First-principles data

When maricite sodium manganese phosphate [Pnma, no. 62] is calculated with r²SCAN+U shifted to the HSE06 gap, the direct-transition absorption onset at α = 1 × 10⁴ cm⁻¹ is 5.96 eV, the computed absorption onset energy minus bandgap is 1.00 eV, the direct-transition absorption onset at α = 10 × 10⁴ cm⁻¹ is 7.37 eV, the α_dir(589 nm) is 0.00 per μm and the ideal solar cell efficiency for a 0.5 μm thick absorber with direct absorption only is 0.0 %.

We ran HSE06 on RbInBr2 [P4/mmm, no. 123] and found that its computed min. direct gap is 2.30 eV and its computed band gap with SOC is 2.26 eV.